Computed values

Calculations on amorphous silicon phosphorus magnesium potassium oxide (P/(Si+P+Mg+K) = 0.11, Mg/(Si+P+Mg+K) = 0.08, K/(Si+P+Mg+K) = 0.06) with r2SCAN+rVV10 (remark: a learned potential made the glass) yield a Cahill–Pohl κ$_{min}$ at 300 K of 0.97 W/m-K, a Cahill-Pohl minimum thermal conductivity at high temperature of 1.1 W/m-K, a speed of sound (longitudinal) of 5.49 km/s and a transverse sound velocity v$_{t}$ of 3.24 km/s.
Calculations on a-SiAlCaON (25.8 at.% Si, 9.9 at.% Al, 7.3 at.% Ca, 23.4 at.% O and 33.6 at.% N) with r2SCAN+rVV10 (remark: a learned potential made the glass) yield a Cahill–Pohl κ$_{min}$ at 300 K of 1.4 W/m-K, a Cahill-Pohl minimum thermal conductivity at high temperature of 1.8 W/m-K, a speed of sound (longitudinal) of 8.09 km/s and a transverse sound velocity v$_{t}$ of 4.60 km/s.
Calculations on amorphous silicon aluminum phosphorus oxide (Al/(Si+Al+P) = 0.18, P/(Si+Al+P) = 0.14) with r2SCAN+rVV10 (remark: a learned potential made the glass) yield a Cahill–Pohl κ$_{min}$ at 300 K of 1.0 W/m-K, a Cahill-Pohl minimum thermal conductivity at high temperature of 1.2 W/m-K, a speed of sound (longitudinal) of 5.82 km/s and a transverse sound velocity v$_{t}$ of 3.44 km/s.
Calculations on a-Si-Zr-O (cation ratio Si:Zr = 77:23) with r2SCAN+rVV10 (remark: a learned potential made the glass) yield a Cahill–Pohl κ$_{min}$ at 300 K of 0.97 W/m-K, a Cahill-Pohl minimum thermal conductivity at high temperature of 1.1 W/m-K, a speed of sound (longitudinal) of 5.42 km/s and a transverse sound velocity v$_{t}$ of 3.13 km/s.
With r2SCAN+rVV10, we obtain for amorphous C86B8H6 at 3.199 g/cm³ (remark: a learned potential made the glass; the glass is under strong stress) a Cahill–Pohl κ$_{min}$ at 300 K of 1.8 W/m-K, a Cahill-Pohl minimum thermal conductivity at high temperature of 6.2 W/m-K, a speed of sound (longitudinal) of 16.1 km/s and a transverse sound velocity v$_{t}$ of 10.1 km/s.
With r2SCAN+rVV10, we obtain for amorphous hafnium aluminum oxide (Al/(Hf+Al) = 0.29) (remark: a learned potential made the glass) a Cahill–Pohl κ$_{min}$ at 300 K of 1.0 W/m-K, a Cahill-Pohl minimum thermal conductivity at high temperature of 1.2 W/m-K, a speed of sound (longitudinal) of 5.26 km/s and a transverse sound velocity v$_{t}$ of 2.78 km/s.
Calculations on a-Zr-Ti-O (cation ratio Zr:Ti = 84:16) with r2SCAN+rVV10 (remark: a learned potential made the glass) yield a Cahill–Pohl κ$_{min}$ at 300 K of 1.1 W/m-K, a Cahill-Pohl minimum thermal conductivity at high temperature of 1.3 W/m-K, a speed of sound (longitudinal) of 6.08 km/s and a transverse sound velocity v$_{t}$ of 3.07 km/s.
Calculations on amorphous Si67La20Al13 oxide with r2SCAN+rVV10 (remark: a learned potential made the glass) yield a Cahill–Pohl κ$_{min}$ at 300 K of 0.92 W/m-K, a Cahill-Pohl minimum thermal conductivity at high temperature of 1.0 W/m-K, a speed of sound (longitudinal) of 5.14 km/s and a transverse sound velocity v$_{t}$ of 2.91 km/s.
Calculations on a-S-As-Ga (29 at.% As and 18 at.% Ga, balance S) with r2SCAN+rVV10 (remark: a learned potential made the glass; its conductivities tend to be high) yield a Cahill–Pohl κ$_{min}$ at 300 K of 0.43 W/m-K, a Cahill-Pohl minimum thermal conductivity at high temperature of 0.44 W/m-K, a speed of sound (longitudinal) of 3.18 km/s and a transverse sound velocity v$_{t}$ of 1.75 km/s.
Calculations on a-Ge-S-Te-Se (31 at.% S, 29 at.% Te and 7 at.% Se, balance Ge) with r2SCAN+rVV10 (remark: a learned potential made the glass; its conductivities tend to be high) yield a Cahill–Pohl κ$_{min}$ at 300 K of 0.29 W/m-K, a Cahill-Pohl minimum thermal conductivity at high temperature of 0.30 W/m-K, a speed of sound (longitudinal) of 2.47 km/s and a transverse sound velocity v$_{t}$ of 1.38 km/s.
With r2SCAN+rVV10, we obtain for a-Se-As (8 at.% As, balance Se) (remark: a learned potential made the glass; its conductivities tend to be high) a Cahill–Pohl κ$_{min}$ at 300 K of 0.22 W/m-K, a Cahill-Pohl minimum thermal conductivity at high temperature of 0.23 W/m-K, a speed of sound (longitudinal) of 1.97 km/s and a transverse sound velocity v$_{t}$ of 1.02 km/s.
With r2SCAN+rVV10, we obtain for amorphous hafnium aluminum oxide (Hf$_{0.92}$Al$_{0.08}$O$_{1.96}$) (remark: a learned potential made the glass) a Cahill–Pohl κ$_{min}$ at 300 K of 0.93 W/m-K, a Cahill-Pohl minimum thermal conductivity at high temperature of 1.0 W/m-K, a speed of sound (longitudinal) of 4.82 km/s and a transverse sound velocity v$_{t}$ of 2.51 km/s.
With r2SCAN+rVV10, we obtain for a-Se-Sb (39 at.% Sb, balance Se) (remark: a learned potential made the glass; its conductivities tend to be high) a Cahill–Pohl κ$_{min}$ at 300 K of 0.26 W/m-K, a Cahill-Pohl minimum thermal conductivity at high temperature of 0.26 W/m-K, a speed of sound (longitudinal) of 2.23 km/s and a transverse sound velocity v$_{t}$ of 1.18 km/s.
With r2SCAN+rVV10, we obtain for amorphous zirconium aluminum tantalum oxide (Al/(Zr+Al+Ta) = 0.36, Ta/(Zr+Al+Ta) = 0.11) (remark: a learned potential made the glass) a Cahill–Pohl κ$_{min}$ at 300 K of 1.1 W/m-K, a Cahill-Pohl minimum thermal conductivity at high temperature of 1.3 W/m-K, a speed of sound (longitudinal) of 5.96 km/s and a transverse sound velocity v$_{t}$ of 3.19 km/s.
With r2SCAN+rVV10, we obtain for a-S-Se-Ge (19 at.% Se and 14 at.% Ge, balance S) (remark: a learned potential made the glass; its conductivities tend to be high) a Cahill–Pohl κ$_{min}$ at 300 K of 0.28 W/m-K, a Cahill-Pohl minimum thermal conductivity at high temperature of 0.28 W/m-K, a speed of sound (longitudinal) of 2.27 km/s and a transverse sound velocity v$_{t}$ of 1.22 km/s.
Calculations on a-ITZO (In:Sn:Zn = 41:32:27) with r2SCAN+rVV10 (remark: a learned potential made the glass) yield a Cahill–Pohl κ$_{min}$ at 300 K of 0.93 W/m-K, a Cahill-Pohl minimum thermal conductivity at high temperature of 1.0 W/m-K, a speed of sound (longitudinal) of 5.02 km/s and a transverse sound velocity v$_{t}$ of 2.58 km/s.
Calculations on amorphous As26Te50Se24 with r2SCAN+rVV10 (remark: a learned potential made the glass; its conductivities tend to be high) yield a Cahill–Pohl κ$_{min}$ at 300 K of 0.24 W/m-K, a Cahill-Pohl minimum thermal conductivity at high temperature of 0.24 W/m-K, a speed of sound (longitudinal) of 2.15 km/s and a transverse sound velocity v$_{t}$ of 1.16 km/s.
With r2SCAN+rVV10, we obtain for a-Se-As-Ge (42 at.% As and 13 at.% Ge, balance Se) (remark: a learned potential made the glass; its conductivities tend to be high) a Cahill–Pohl κ$_{min}$ at 300 K of 0.28 W/m-K, a Cahill-Pohl minimum thermal conductivity at high temperature of 0.28 W/m-K, a speed of sound (longitudinal) of 2.28 km/s and a transverse sound velocity v$_{t}$ of 1.23 km/s.
Calculations on amorphous zinc gallium tin tungsten oxide (Ga/(Zn+Ga+Sn+W) = 0.23, Sn/(Zn+Ga+Sn+W) = 0.15, W/(Zn+Ga+Sn+W) = 0.12) with r2SCAN+rVV10 (remark: a learned potential made the glass) yield a Cahill–Pohl κ$_{min}$ at 300 K of 0.90 W/m-K, a Cahill-Pohl minimum thermal conductivity at high temperature of 1.0 W/m-K, a speed of sound (longitudinal) of 4.76 km/s and a transverse sound velocity v$_{t}$ of 2.45 km/s.
With r2SCAN+rVV10, we obtain for a-S-As-Se (33 at.% As and 28 at.% Se, balance S) (remark: a learned potential made the glass; its conductivities tend to be high) a Cahill–Pohl κ$_{min}$ at 300 K of 0.28 W/m-K, a Cahill-Pohl minimum thermal conductivity at high temperature of 0.28 W/m-K, a speed of sound (longitudinal) of 2.27 km/s and a transverse sound velocity v$_{t}$ of 1.19 km/s.
Calculations on amorphous hafnium lanthanum strontium oxide (La/(Hf+La+Sr) = 0.32, Sr/(Hf+La+Sr) = 0.09) with r2SCAN+rVV10 (remark: a learned potential made the glass) yield a Cahill–Pohl κ$_{min}$ at 300 K of 0.78 W/m-K, a Cahill-Pohl minimum thermal conductivity at high temperature of 0.85 W/m-K, a speed of sound (longitudinal) of 4.41 km/s and a transverse sound velocity v$_{t}$ of 2.30 km/s.
Calculations on amorphous aluminum silicon phosphorus oxide (Si/(Al+Si+P) = 0.3, P/(Al+Si+P) = 0.14) with r2SCAN+rVV10 (remark: a learned potential made the glass; the cells have voids) yield a Cahill–Pohl κ$_{min}$ at 300 K of 1.2 W/m-K, a Cahill-Pohl minimum thermal conductivity at high temperature of 1.4 W/m-K, a speed of sound (longitudinal) of 6.45 km/s and a transverse sound velocity v$_{t}$ of 3.73 km/s.
Calculations on a-LaLuON (20.8 at.% La, 20.8 at.% Lu, 50.9 at.% O and 7.6 at.% N) with r2SCAN+rVV10 (remark: a learned potential made the glass) yield a Cahill–Pohl κ$_{min}$ at 300 K of 0.67 W/m-K, a Cahill-Pohl minimum thermal conductivity at high temperature of 0.71 W/m-K, a speed of sound (longitudinal) of 4.13 km/s and a transverse sound velocity v$_{t}$ of 2.06 km/s.
With r2SCAN+rVV10, we obtain for amorphous Ta74Hf26 oxide (remark: a learned potential made the glass) a Cahill–Pohl κ$_{min}$ at 300 K of 0.79 W/m-K, a Cahill-Pohl minimum thermal conductivity at high temperature of 0.85 W/m-K, a speed of sound (longitudinal) of 4.12 km/s and a transverse sound velocity v$_{t}$ of 2.27 km/s.